Simulation summary

[r2SCAN + SOC] monoclinic C2H6Br2SSe [No. 14]: valence spin splitting = 0.00 meV, valence spin splitting coefficient α = 0.00 eV Å, conduction spin splitting = 0.00 meV, conduction spin splitting coefficient α = 0.00 eV Å
[r2SCAN + SOC] hexagonal CrN2 [No. 187]: valence spin splitting = 56 meV, conduction spin splitting = 2 meV
[r2SCAN + SOC] Ag3PS3 [P21/c]: valence spin splitting = 0.00 meV, valence spin splitting coefficient α = 0.00 eV Å, conduction spin splitting = 0.00 meV, conduction spin splitting coefficient α = 0.00 eV Å
[r2SCAN + SOC] monoclinic Zn2P2S7 [No. 5]: valence spin splitting = 1 meV, conduction spin splitting = 0.00 meV